First-principles data

formula & symmetry & method & result \\
\hline
orthorhombic Al$_{5}$Ru$_{2}$Ni$_{2}$Si$_{3}$ & Fmm2 & PET-OMat-S (machine-learned potential) & volume of the conventional unit cell (Z = 4) 727.3 Å³ \\
hexagonal LiKS & P6$_{3}$/mmc & r2SCAN+rVV10 & unit cell volume 134.1 Å³; number of atoms in the cell 6 \\
cubic strontium zirconium trioxide & Pm-3m & BLYP & cell volume V (5 atoms) 74.74 Å³; volume per atom 14.95 Å³ \\
Ti2Fe4SnC & P4/mmm & revTPSS & volume of the conventional unit cell 92.27 Å³; number of formula units Z 1; volume per atom 11.53 Å³ \\
monoclinic Ir$_{2}$CaO$_{5}$ & Pm & r2SCAN & volume of the conventional unit cell 723.2 Å³; number of atoms in the cell 64 \\
monoclinic Nb$_{4}$Rh$_{2}$O$_{15}$ & C2/c & r2SCAN & unit cell volume 974.4 Å³; number of atoms in the cell 84; volume per atom 11.60 Å³ \\
monoclinic Rb$_{2}$IO$_{6}$N & Cm & r2SCAN+rVV10 & conventional cell volume (20 atoms) 340.0 Å³; volume per atom 17.00 Å³ \\
rhombohedral SrTl$_{2}$S$_{2}$ & R-3m & rev-vdW-DF2 & cell volume V (hexagonal axes) 443.0 Å³; number of formula units Z 3 \\
rhombohedral AsSb$_{2}$S$_{4}$ & R-3m & r2SCAN+rVV10 & conventional cell volume (hexagonal axes, 21 atoms) 477.5 Å³ \\
monoclinic lanthanum(III) tungstate & C2/c & r2SCAN & volume of the unit cell (Z = 4) 1034 Å³ \\
trigonal AlGa$_{2}$N$_{3}$ & P3m1 & PBEsol & unit-cell volume 66.41 Å³; number of formula units Z 1; volume per atom 11.07 Å³ \\
rock salt rubidium iodide & Fm-3m & PET-MAD (a learned potential that was trained on r2SCAN), at its own relaxed structure and not DFT's & cell volume 404.2 Å³; number of formula units Z 4 \\